monoclinic CuCrZrS4 (P2/m); r2SCAN shifted to the HSE06 gap; calculated offset of the absorption onset above the band gap 0.00 eV; direct-transition absorption onset at α = 10 × 10⁴ cm⁻¹ 1.53 eV; α at 589 nm (direct transitions only) 27 per μm; theoretical maximum power conversion efficiency of a 0.5 μm thick solar cell from direct absorption 24.9 %
orthorhombic Pb3HgSeTe3 (Amm2); PET-MAD-S 1.6 (machine-learned potential); mean atomic volume 34.4 Å³/atom